Calculated properties

Crystal & Space group & Case & Method & Remark & Result \\
\hline
Mg2OSe & Pmmn, #59 & Mg-site Li, on the 2a site, fractional coordinates 0.25, 0.25, 0.17 & r²SCAN with HSE06 band edges & - & (-1/0) charge transition level above the VBM 0.05 eV; (-1/0) charge transition level below the CBM 3.52 eV \\
CuAg2Ca3 & Cmmm, #65 & - & PET-MAD-S 1.6 (machine-learned potential) & without LO-TO splitting & highest optical phonon frequency at Γ 184 cm^-1 \\
2H-tungsten diselenide & - & interstitial Ni atom, in the growth regime where the defect forms most readily & r²SCAN+rVV10 with HSE06 band edges & further charges may be stable & ΔE_f(q = +2) with the Fermi energy at the VBM 1.39 eV; ΔE_f(q = +1) with the Fermi energy at the VBM 0.95 eV; ΔE_f(q = 0) with the Fermi energy at the VBM 1.11 eV \\
HgCdSr4As4 & Cm, #8 & under biaxial strain of +1% in the (001) plane & PET-OMat-S (machine-learned potential) & without LO-TO splitting & highest optical phonon frequency at Γ 161 cm^-1 \\
MoKRbS4 & P21/m, #11 & - & HSE06 & - & calculated electronic band gap 2.35 eV \\
ZnPt2Sr2 & Immm, #71 & - & r2SCAN & - & ε″ (interband, 3 eV) 8.5; ε″ (interband, 5 eV) 5.2 \\
CuAlTeSe & Cc & N on Se's site, in the growth that favours it most & r²SCAN with HSE06 band edges & - & ΔE_f(q = 0) with the Fermi energy at the VBM 2.98 eV; ΔE_f(q = -1) with the Fermi energy at the VBM 3.05 eV \\
Sr2IrNi & R3m & - & rVV10 & - & lowest zone-centre optic mode frequency (negative when imaginary) 78.37 cm^-1 \\
In2RuCe & Cmcm, #63 & - & r2SCAN & - & Fermi-level DOS projected onto Ce 5d orbitals (per eV per Ce atom) 0.36; Fermi-level DOS projected onto Ce 4f orbitals (per eV per Ce atom) 1.09; Fermi-level DOS projected onto Ru 4d orbitals (per eV per Ru atom) 0.18; Fermi-level DOS projected onto In 5s orbitals (per eV per In atom) 0.048; Fermi-level DOS projected onto In 5p orbitals (per eV per In atom) 0.17 \\
KNaTe & Pnma & interstitial K, in the growth that favours it most & r²SCAN+rVV10 with HSE06 band edges & - & energy of defect formation with the Fermi level at the gap centre 0.53 eV \\
LiTiCO7P & P21, #4 & - & r²SCAN+SOC & - & r2SCAN gap with SOC 3.39 eV \\
SrBr2·H2O & Pnma, #62 & - & r²SCAN+rVV10 & - & mean atomic volume 18.5 Å3/atom \\
AlGa3Sb4 & P-43m, #215 & at a temperature of 600 K & r²SCAN+rVV10 & - & phonon thermal conductivity (κ_ph) 16 W m⁻¹ K⁻¹; lattice thermal conductivity κ_pure of isotopically pure material 16 W m⁻¹ K⁻¹; κ_L at 100 nm grain size 5.6 W m⁻¹ K⁻¹; lattice heat diffusivity 11 mm²/s; isochoric volumetric heat capacity 1.42 MJ/(m³ K); anharmonic phonon linewidth as a percentage of phonon frequency (weighted by heat capacity) 1.2 \\
ZrPtSi & Pnma & (001) surface, ending in Pt over Si & r2SCAN & - & vertical relaxation of surface platinum (negative towards the centre of the slab) -0.28 Å \\
Mo2BiO7 & P21, #4 & - & r²SCAN+rVV10 & - & magnetization M 0.00 μB per atom \\
Al5Ir2 & Cccm, #66 & - & r2SCAN & - & Ir 5d orbital occupancy per atom 8.2; centre of gravity of the occupied Ir 5d states with respect to the Fermi energy -3.61 eV; Al 3p orbital occupancy per atom 2.1; centre of gravity of the occupied Al 3p states with respect to the Fermi energy -4.61 eV \\